DFT results

## WZ AlAs, (10-13) surface plane
r2SCAN+rVV10 results
surface energy γ: 1.09 J/m^2

## tetragonal AgAuGa4 (P4/mmm)
DFT (r2SCAN) results
V/N: 19.1 Å3/atom